Computed values

| compound | space group | theory | result | measured |
|---|---|---|---|---|
| tellurium(IV) oxide (TeO2) | P3221, no. 154 | r2SCAN meta-GGA | D_calc 5.60 g/cm^3; E_hull (compound itself excluded from the hull) -61 meV per atom; cohesive energy 3.71 eV per atom | TeO2 (P41212): density 5.9 g/cm³, cohesive energy 241.8 kcal/mol |
| NaSrAu4 | F-43m | r2SCAN meta-GGA | D_calc 11.59 g/cm^3; E_hull (compound itself excluded from the hull) 37 meV per atom; cohesive energy 3.31 eV per atom; N(EF) 0.43 per eV per atom | - |
| Ru4ReV3Ge2 | R-3m, no. 166 | r2SCAN meta-GGA | D_calc 10.99 g/cm^3; E_hull (compound itself excluded from the hull) 30 meV per atom; cohesive energy 5.84 eV per atom; N(EF) 0.38 per eV per atom | - |
| Bi2SnS5 | Pbam | r2SCAN meta-GGA | D_calc 6.07 g/cm^3; E_hull (compound itself excluded from the hull) 69 meV per atom; cohesive energy 3.18 eV per atom | - |